Calculated properties

| Compound | Symmetry | Functional | Result |
|---|---|---|---|
| SrCu2Sb2O4Se2 | I4/mmm, tetragonal | r²SCAN+rVV10 | permittivity at 633 nm (ε1) 2.3; permittivity at 633 nm (ε2) 1.0 |
| ScRh2PtB | P4/mmm, tetragonal | WC | lowest optical phonon at the zone centre (negative if imaginary) 91.76 cm⁻¹ |
| PbSnTe2 | P4/mmm, tetragonal | HSE06+SOC | undoped Seebeck coefficient with scattering by density of states (300 K) 4 μV/K; undoped Seebeck coefficient with scattering by density of states (600 K) 0 μV/K; undoped Seebeck coefficient with scattering by density of states (900 K) -8 μV/K |
| Cu2WS4/BiITe vdW heterojunction | - | r²SCAN+rVV10 with HSE06 band edges | electron barrier from the lower sheet into the upper 0.782 eV |